Calculations on NbWMoTe<sub>6</sub> (P3m1) with r2SCAN+rVV10 yield a bulk elastic modulus of 39 GPa.
With DFT (r2SCAN), we obtain for AuZr2S4 (Fd-3m) an elastic constant C<sub>11</sub> of 115 GPa, an elastic constant C<sub>12</sub> of 80.3 GPa and an elastic constant C<sub>44</sub> of 22.9 GPa.
Calculations on C<sub>30</sub>H<sub>26</sub>MnN<sub>4</sub>O<sub>4</sub>S<sub>2</sub> (P-1) with r2SCAN+rVV10 yield a ΔE<sub>hull</sub> of 223 meV/atom, an energy of cohesion of 5.09 eV atom⁻¹ and a calculated density of 1.54 g/cc.
With r2SCAN+rVV10, we obtain for Nb<sub>2</sub>FePtSn<sub>2</sub> (I-42d) a cell volume per atom of 18.7 Å³ per atom.
Calculations on Zr5Si2P2 (Cmce) with DFT (r2SCAN) yield an average Bader charge of Zr of 1.39 e, an average Bader charge of Si of -1.65 e and an average Bader charge of P of -1.83 e.
Calculations on CmVS<sub>3</sub> (Pnma) with DFT (r2SCAN) yield a normalized first moment of the occupied S 3p projected density of states about the VBM of -3.33 eV.
Calculations on Ba<sub>2</sub>Pd<sub>3</sub>Zn<sub>5</sub> (Ibam) with DFT (r2SCAN) yield a bare Drude plasma energy of 3.77 eV, a minimum unscreened plasma energy over polarizations of 3.48 eV, a lowest plasmon energy ħω_pl of 9.99 eV, a plasmonic quality factor −ε<sub>1</sub>/ε<sub>2</sub> at 633 nm of 0.69, an absorptance averaged over the solar spectrum in the opaque limit of 34 % and a visible light transmittance of a 10 nm film of 32 %.
With DFT (PBEsol), we obtain for GaAl<sub>2</sub>As<sub>3</sub> (I-4m2) (-1.2% biaxial strain in the (110) plane) a cell volume per atom of 22.6 Å³ per atom.
With r2SCAN+rVV10, we obtain for Cmc21 Sr2Nb2O7(010) on Pm-3m SrTiO3(100), fit 2 an interfacial work of separation of 1.36 J/m², a shortest interfacial contact distance of 2.04 Å and an interfacial dipole of -0.422 eV.
With r2SCAN with HSE06 band edges, we obtain for a calcium vacancy (V<sub>Ca</sub>) in Ca<sub>3</sub>Ge<sub>2</sub>P<sub>4</sub> (P2<sub>1</sub>/c) (site 4e at 0.22 0.18 0.01, in the growth that favours it most) (remark: further charges may be stable) a midgap formation energy of 1.87 eV.
With DFT (r2SCAN), we obtain for ZrCoPtZn (F-43m) a net spin moment of 0.00 μ_B/atom.
With AM05, we obtain for CoGe<sub>2</sub> (P4<sub>2</sub>/mnm) a D(E) averaged from about 0.2 eV below to about 0.2 eV above E<sub>F</sub> of 0.493 states/eV per atom.
With DFT (r2SCAN), we obtain for BaCu(PO<sub>4</sub>)F (P2<sub>1</sub>2<sub>1</sub>2<sub>1</sub>) an electron band mass of 21.00 m0.
With DFT (r2SCAN), we obtain for LaAuO<sub>2</sub> (Immm) (at 300 K) a 50% thermal conductivity accumulation frequency of 41 cm^-1 and a 90% thermal conductivity accumulation frequency of 129 cm^-1.
With strained cells' levels (r2SCAN, without spin-orbit coupling), we obtain for Na2GeO3 (Cmc21) an electron DP constant of 1.6 eV.
With MACE-MPA-0 (machine-learned potential), we obtain for Co<sub>4</sub>CuIn (F-43m) (remark: without LO-TO splitting) a highest optical phonon frequency at Γ of 299 cm^-1.